Simulation summary

MgMnO2 (space group R-3m)
functional: r²SCAN+U
density ρ: 4.55 g/cm3
decomposition energy (negative if stable): 18 meV atom⁻¹